Y4Bi2O (I4/mmm) was studied in r²SCAN+rVV10, where its net moment equals 0.00 μB/formula unit.